Simulation summary

PrMn2Si2 [I4/mmm]
functional: MACE-MPA-0 (machine-learned potential)
unit cell volume (10 atoms): 169.7 Å³
volume per atom: 16.97 Å³

HfZrTi2Si8 [Cm]
functional: PET-OMAD-S (machine-learned potential)
volume of the unit cell: 360.2 Å³
number of atoms in the cell: 24

Sb$_{4}$NBr [P3m1, trigonal]
functional: optB88-vdW
unit cell volume: 322.1 Å³
number of formula units Z: 2

Ti$_{4}$C$_{2}$AsSe [P-6m2, hexagonal]
functional: r2SCAN
volume of the conventional unit cell (8 atoms): 106.7 Å³

cubic Laves phase ZrFe$_{2}$
functional: revTPSS
conventional cell volume (24 atoms): 336.2 Å³

NiCu$_{5}$Al$_{4}$ [Cm, monoclinic]
functional: r2SCAN
conventional cell volume: 262.6 Å³
number of atoms in the cell: 20
volume per atom: 13.13 Å³

Ca$_{2}$In$_{2}$S$_{5}$ [P-3m1, trigonal]
functional: r2SCAN+D3(BJ)-ATM
unit cell volume: 224.9 Å³
number of formula units Z: 1

murdochite-type Ni$_{6}$MnO$_{8}$ [Fm-3m, cubic]
functional: r2SCAN
unit cell volume: 569.4 Å³
number of formula units Z: 4

Ca$_{2}$Pt$_{2}$Al [C2/c, monoclinic]
functional: r2SCAN
unit cell volume: 426.4 Å³
number of atoms in the cell: 20
volume per atom: 21.32 Å³

BaPd$_{2}$Bi$_{2}$ [P4/mmm, tetragonal]
functional: SevenNet-0 (machine-learned potential)
unit-cell volume (Z = 1): 144.1 Å³

SrMgTe$_{2}$ [P2$_{1}$/c, monoclinic]
functional: r2SCAN+rVV10
unit cell volume (Z = 4): 557.1 Å³

NaSbS$_{2}$ [C2/c, monoclinic]
functional: MACE-MPA-0 (machine-learned potential)
unit cell volume (Z = 4): 400.6 Å³
volume per atom: 25.04 Å³

Fe3Rh [Fm-3m]
functional: PBEsol
unit-cell volume (Z = 4): 194.3 Å³
volume per atom: 12.14 Å³

SnHgCu2Te4 [No. 40]
functional: HSE06
cell volume: 971.7 Å³
number of formula units Z: 4

InGa$_{4}$N$_{5}$ [I-4m2, tetragonal]
functional: r2SCAN
unit cell volume: 243.6 Å³
number of formula units Z: 2
volume per atom: 12.18 Å³

CrGaF6 [R-3]
functional: MACE-MPA-0 (machine-learned potential)
unit cell volume (hexagonal axes): 310.8 Å³
number of formula units Z: 3